DFT results

| crystal | space group | case | functional | remark | result |
|---|---|---|---|---|---|
| Ba3Ga2N4 | Pnna | holes | r²SCAN with spin–orbit coupling | - | Seebeck coefficient at 900 K and a carrier concentration of 1e+18 cm⁻³ 807 μV K⁻¹; Seebeck coefficient at 900 K and a carrier concentration of 1e+19 cm⁻³ 609 μV K⁻¹; Seebeck coefficient at 900 K and a carrier concentration of 1e+20 cm⁻³ 411 μV K⁻¹; Seebeck coefficient at 900 K and a carrier concentration of 1e+21 cm⁻³ 216 μV K⁻¹ |
| Li3PS4 | Pmn21 | holes | r²SCAN with spin–orbit coupling | - | Seebeck coefficient at 900 K and a carrier concentration of 1e+18 cm⁻³ 796 μV K⁻¹; Seebeck coefficient at 900 K and a carrier concentration of 1e+19 cm⁻³ 598 μV K⁻¹; Seebeck coefficient at 900 K and a carrier concentration of 1e+20 cm⁻³ 401 μV K⁻¹; Seebeck coefficient at 900 K and a carrier concentration of 1e+21 cm⁻³ 213 μV K⁻¹ |
| cubic Rb3ScCl6 | Fm-3m, no. 225 | p-type transport | r²SCAN with spin–orbit coupling | - | Seebeck coefficient at 900 K and a carrier concentration of 1e+18 cm⁻³ 831 μV K⁻¹; Seebeck coefficient at 900 K and a carrier concentration of 1e+19 cm⁻³ 633 μV K⁻¹; Seebeck coefficient at 900 K and a carrier concentration of 1e+20 cm⁻³ 434 μV K⁻¹; Seebeck coefficient at 900 K and a carrier concentration of 1e+21 cm⁻³ 236 μV K⁻¹ |
| orthorhombic PtF4 (platinum(IV) fluoride) | Fdd2, no. 43 | p-type transport | r²SCAN with spin–orbit coupling | The undoped crystal's own electrons and holes change the coefficient by 10 μV/K or more up to 10¹⁸ per cm³ at 900 K, and the second set's often at heavier doping and lower temperature too. Those values hang on the gap, and on giving electrons and holes the same relaxation time. r2SCAN usually makes a gap too narrow. HSE06 gives these bands a gap of 3.33 eV; The holes are so heavy that they may hop rather than move in bands, which the calculation assumes | Seebeck coefficient at 900 K and a carrier concentration of 1e+18 cm⁻³ 842 μV K⁻¹; Seebeck coefficient at 900 K and a carrier concentration of 1e+19 cm⁻³ 676 μV K⁻¹; Seebeck coefficient at 900 K and a carrier concentration of 1e+20 cm⁻³ 477 μV K⁻¹; Seebeck coefficient at 900 K and a carrier concentration of 1e+21 cm⁻³ 278 μV K⁻¹ |
| MgZnSn2As4 | I-4 | holes | r²SCAN with spin–orbit coupling | The undoped crystal's own electrons and holes change the coefficient by 10 μV/K or more up to 10¹⁹ per cm³ at 900 K, and the second set's often at heavier doping and lower temperature too. Those values hang on the gap, and on giving electrons and holes the same relaxation time. r2SCAN usually makes a gap too narrow. HSE06 gives these bands a gap of 0.93 eV | Seebeck coefficient at 900 K and a carrier concentration of 1e+18 cm⁻³ 141 μV K⁻¹; Seebeck coefficient at 900 K and a carrier concentration of 1e+19 cm⁻³ 440 μV K⁻¹; Seebeck coefficient at 900 K and a carrier concentration of 1e+20 cm⁻³ 264 μV K⁻¹; Seebeck coefficient at 900 K and a carrier concentration of 1e+21 cm⁻³ 116 μV K⁻¹ |
| monoclinic HfTi2Ni4As4 | Pm, no. 6 | p-type transport | r²SCAN with spin–orbit coupling | The undoped crystal's own electrons and holes change the coefficient by 10 μV/K or more up to 10²⁰ per cm³ at 300 K, up to 10²¹ at 600 K and up to 10²¹ at 900 K, and the second set's often at heavier doping and lower temperature too. Those values, of which some even have their sign reversed, hang on the overlap, and on giving electrons and holes the same relaxation time. r2SCAN can close a real gap. HSE06 gives these bands no gap | Seebeck coefficient at 900 K and a carrier concentration of 1e+18 cm⁻³ -1 μV K⁻¹; Seebeck coefficient at 900 K and a carrier concentration of 1e+19 cm⁻³ -1 μV K⁻¹; Seebeck coefficient at 900 K and a carrier concentration of 1e+20 cm⁻³ 1 μV K⁻¹; Seebeck coefficient at 900 K and a carrier concentration of 1e+21 cm⁻³ 18 μV K⁻¹ |
| rhombohedral ordered Hg0.2Cd0.8Se | R3m, no. 160 | p-type transport | HSE06 with spin–orbit coupling | - | Seebeck coefficient at 900 K and a carrier concentration of 1e+18 cm⁻³ 537 μV K⁻¹; Seebeck coefficient at 900 K and a carrier concentration of 1e+19 cm⁻³ 414 μV K⁻¹; Seebeck coefficient at 900 K and a carrier concentration of 1e+20 cm⁻³ 230 μV K⁻¹; Seebeck coefficient at 900 K and a carrier concentration of 1e+21 cm⁻³ 102 μV K⁻¹ |
| cubic TiSiO4 (titanium orthosilicate) | F-43m, no. 216 | p-type transport | HSE06 with spin–orbit coupling | - | Seebeck coefficient at 900 K and a carrier concentration of 1e+18 cm⁻³ 844 μV K⁻¹; Seebeck coefficient at 900 K and a carrier concentration of 1e+19 cm⁻³ 646 μV K⁻¹; Seebeck coefficient at 900 K and a carrier concentration of 1e+20 cm⁻³ 447 μV K⁻¹; Seebeck coefficient at 900 K and a carrier concentration of 1e+21 cm⁻³ 249 μV K⁻¹ |
| monoclinic SbS2 | C2/m, no. 12 | n-type carriers | HSE06 with spin–orbit coupling | - | Seebeck coefficient at 900 K and a carrier concentration of 1e+18 cm⁻³ -658 μV K⁻¹; Seebeck coefficient at 900 K and a carrier concentration of 1e+19 cm⁻³ -463 μV K⁻¹; Seebeck coefficient at 900 K and a carrier concentration of 1e+20 cm⁻³ -273 μV K⁻¹; Seebeck coefficient at 900 K and a carrier concentration of 1e+21 cm⁻³ -114 μV K⁻¹ |
| tetragonal Na2Au | I4/mcm, no. 140 | p-type transport | r²SCAN with spin–orbit coupling | The undoped crystal's own electrons and holes change the coefficient by 10 μV/K or more up to 10²¹ per cm³ at 300 K, up to 10²¹ at 600 K and up to 10²¹ at 900 K, and the second set's often at heavier doping and lower temperature too. Those values, of which some even have their sign reversed, hang on the overlap, and on giving electrons and holes the same relaxation time. r2SCAN can close a real gap | Seebeck coefficient at 900 K and a carrier concentration of 1e+18 cm⁻³ -5 μV K⁻¹; Seebeck coefficient at 900 K and a carrier concentration of 1e+19 cm⁻³ -5 μV K⁻¹; Seebeck coefficient at 900 K and a carrier concentration of 1e+20 cm⁻³ -5 μV K⁻¹; Seebeck coefficient at 900 K and a carrier concentration of 1e+21 cm⁻³ -6 μV K⁻¹ |
| monoclinic Na2ZrSe3 | C2/m, no. 12 | n-type carriers | HSE06 with spin–orbit coupling | - | Seebeck coefficient at 900 K and a carrier concentration of 1e+18 cm⁻³ -729 μV K⁻¹; Seebeck coefficient at 900 K and a carrier concentration of 1e+19 cm⁻³ -531 μV K⁻¹; Seebeck coefficient at 900 K and a carrier concentration of 1e+20 cm⁻³ -336 μV K⁻¹; Seebeck coefficient at 900 K and a carrier concentration of 1e+21 cm⁻³ -157 μV K⁻¹ |
| triclinic Ba2Te3 | P-1, no. 2 | n-type carriers | r²SCAN with spin–orbit coupling | The undoped crystal's own electrons and holes change the coefficient by 10 μV/K or more up to 10¹⁸ per cm³ at 900 K, and the second set's often at heavier doping and lower temperature too. Those values hang on the gap, and on giving electrons and holes the same relaxation time. r2SCAN usually makes a gap too narrow. HSE06 gives these bands a gap of 1.41 eV | Seebeck coefficient at 900 K and a carrier concentration of 1e+18 cm⁻³ -609 μV K⁻¹; Seebeck coefficient at 900 K and a carrier concentration of 1e+19 cm⁻³ -456 μV K⁻¹; Seebeck coefficient at 900 K and a carrier concentration of 1e+20 cm⁻³ -264 μV K⁻¹; Seebeck coefficient at 900 K and a carrier concentration of 1e+21 cm⁻³ -99 μV K⁻¹ |
| tetragonal Rb3Nb(O2)4 (rubidium tetraperoxoniobate) | I-42m, no. 121 | p-type transport | HSE06 with spin–orbit coupling | The holes are so heavy that they may hop rather than move in bands, which the calculation assumes | Seebeck coefficient at 900 K and a carrier concentration of 1e+18 cm⁻³ 830 μV K⁻¹; Seebeck coefficient at 900 K and a carrier concentration of 1e+19 cm⁻³ 632 μV K⁻¹; Seebeck coefficient at 900 K and a carrier concentration of 1e+20 cm⁻³ 433 μV K⁻¹; Seebeck coefficient at 900 K and a carrier concentration of 1e+21 cm⁻³ 234 μV K⁻¹ |
| LaHO | P4/nmm | holes | r²SCAN with spin–orbit coupling | - | Seebeck coefficient at 900 K and a carrier concentration of 1e+18 cm⁻³ 656 μV K⁻¹; Seebeck coefficient at 900 K and a carrier concentration of 1e+19 cm⁻³ 458 μV K⁻¹; Seebeck coefficient at 900 K and a carrier concentration of 1e+20 cm⁻³ 264 μV K⁻¹ |
| Ca2AuN | Cmcm | holes | HSE06 with spin–orbit coupling | - | Seebeck coefficient at 900 K and a carrier concentration of 1e+20 cm⁻³ 21 μV K⁻¹; Seebeck coefficient at 900 K and a carrier concentration of 1e+21 cm⁻³ 32 μV K⁻¹ |
| monoclinic Ag2CdSiTeSe3 | Cm, no. 8 | n-type carriers | r²SCAN with spin–orbit coupling | The undoped crystal's own electrons and holes change the coefficient by 10 μV/K or more up to 10¹⁸ per cm³ at 900 K, and the second set's often at heavier doping and lower temperature too. Those values hang on the gap, and on giving electrons and holes the same relaxation time. r2SCAN usually makes a gap too narrow. HSE06 gives these bands a gap of 1.20 eV | Seebeck coefficient at 900 K and a carrier concentration of 1e+18 cm⁻³ -316 μV K⁻¹; Seebeck coefficient at 900 K and a carrier concentration of 1e+19 cm⁻³ -196 μV K⁻¹; Seebeck coefficient at 900 K and a carrier concentration of 1e+20 cm⁻³ -82 μV K⁻¹ |